Within r2SCAN+rVV10, orthorhombic Tl2RbF3 [Pmc2_1] is found to have an E_above_hull of 37 meV per atom, a cohesive energy of 3.56 eV per atom, a mass density of 7.33 g/cm^3 and a formation energy with SOC of -2.141 eV per atom.
monoclinic FeCaGe2O6 [C2/c] was studied in r2SCAN+U, where its E_above_hull equals 6 meV per atom and its mass density equals 4.60 g/cm^3.
Within r2SCAN+rVV10, rhombohedral ZrHTeI [R3m] is found to have an E_above_hull of 0.0 meV per atom, a cohesive energy of 4.03 eV per atom, a mass density of 6.26 g/cm^3 and a formation energy with SOC of -0.955 eV per atom.
Within DFT (r2SCAN), YAg(SO4)2 [P21/m] is found to have an E_above_hull of 0.0 meV per atom, a cohesive energy of 4.91 eV per atom and a mass density of 4.04 g/cm^3.